With HSE06 + SOC, we obtain for perovskite BaZrS3 (Pnma) a undoped Seebeck coefficient (900 K) of -767 μV/K. With r²SCAN, we obtain for CuAmOTe (P4/nmm) a formation energy of -1.7 eV per atom. Calculations on trigonal LaMg₅P₄ (P3̄m1, No. 164) with r²SCAN yield a states at the Fermi level of 0.15 per eV per atom. With r2SCAN with HSE06 band edges, we obtain for a samarium substitutional on cadmium (Sm_Cd) in orthorhombic CdClS₂Sb (Pnma, No. 62) (in the growth that favours it most) a formation energy with Fermi level at valence band top (charge +1) of -0.57 eV and a formation energy with Fermi level at valence band top (charge 0) of 1.82 eV. With r2SCAN with HSE06's shift, we obtain for amorphous Al75Mg25 oxynitride with 20% N (remark: a learned potential made the glass) a calculated Tauc gap of 4.396 eV and a refractive index at 633 nm of 1.751. With r²SCAN, we obtain for tetragonal Fe₅Ta₄Ti (P4/mmm, No. 123) a density of states within about 0.2 eV of the Fermi level of 0.588 states/eV per atom, a spin polarisation near the Fermi level of 62.96 % and a largest spin moment on one atom of 1.506 μB. Calculations on a vanadium substitutional on magnesium in L-FMg₂N with DD-RSH-CAM yield a transition level below conduction band (+3/+2) of 4.75 eV, a transition level above valence band (+2/+1) of 2.11 eV, a transition level below conduction band (+2/+1) of 2.77 eV, a transition level above valence band (+1/0) of 3.13 eV and a transition level below conduction band (+1/0) of 1.76 eV. With SOGGA11, we obtain for orthorhombic NbSn₂ (Fddd, No. 70) (-0.8% biaxial strain in the (001) plane) a density of states within about 0.4 eV of the Fermi level of 0.531 states/eV per atom. Calculations on GaSeI (P21/m) with SevenNet-0+D3(BJ) (machine-learned potential) yield a lowest optical phonon at the zone centre (negative if imaginary) of 34.11 cm⁻¹. Calculations on orthorhombic Li₃NbO₄ (trilithium niobate) (Imm2, No. 44) with TASK (remark: doubtful) yield a hole mass (harmonic mean over directions) of 3.464 m_e. Calculations on orthorhombic CrMo₂V (Pmna, No. 53) with r²SCAN yield a net magnetic moment of 0.0 μB per atom. With r²SCAN, we obtain for Al15WO24 (R32) a net magnetic moment of 0.0 μB per atom. Calculations on PbYGaCl6 (P42nm) with r2SCAN+rVV10 shifted to the HSE06 gap yield a refractive index at long wavelengths of 1.91, an electronic permittivity of 3.66, a refractive index at 589 nm of 1.98, a birefringence at long wavelengths of 0.041, a birefringence at 589 nm of 0.043 and a Abbe number of 20. With DFT-LDA, we obtain for hexagonal AuZnZr (P6₃/mmc, No. 194) a formation energy of -0.6 eV per atom. Calculations on trigonal BiBr₆CsMg (P312, No. 149) with HISS yield a calculated smallest direct gap of 4.781 eV. Calculations on rhombohedral Al₂Ba₂Mg₁₅ (R3̄m, No. 166) with r²SCAN yield a formation energy of -0.1 eV per atom. Calculations on tetragonal HfRh₂Sr (P4/mmm, No. 123) with r²SCAN yield a states at the Fermi level of 0.35 per eV per atom. Calculations on a zirconium substitutional on erbium (Zr_Er) in tetragonal Bi₂ClErO₄ (P4/mmm, No. 123) with r2SCAN with HSE06 band edges (remark: 4f levels left out) yield a transition level above valence band (+1/0) of 2.44 eV and a transition level below conduction band (+1/0) of 0.01 eV. With r²SCAN, we obtain for tetragonal AgCa₅Sn₄ (P4/mmm, No. 123) an interband ε2 (3 eV) of 8.5 and an interband ε2 (5 eV) of 5.8. Calculations on a (101̄)-oriented monoclinic Ba₂Cu₅Si₂ surface (C2/m, No. 12) with r²SCAN yield a surface energy of 0.7 J/m². Calculations on a barium monovacancy (V_Ba) in trigonal BaO₆PdTe (P312, No. 149) with r2SCAN with HSE06 band edges yield a unpaired electrons (charge -1) of 1 and a unpaired electrons (charge -2) of 0.00. With MS2, we obtain for spherocobaltite (cobaltous carbonate) (remark: in its own antiferromagnetic order) a net magnetic moment of 0.0 μB per atom. Calculations on KAuCdSe2 (P2/c) with GGA-PBEsol yield a mean electron effective mass of 0.33 electron masses. With r2SCAN + SOC, we obtain for p-type conduction in beta-BaO₈P₂Zr (remark: The holes are so heavy that they may hop rather than move in bands, which the calculation assumes) a highest power factor over relaxation time (300 K) of 17 ×10¹⁰ W/(m K² s), a highest power factor over relaxation time (600 K) of 21 ×10¹⁰ W/(m K² s) and a highest power factor over relaxation time (900 K) of 25 ×10¹⁰ W/(m K² s).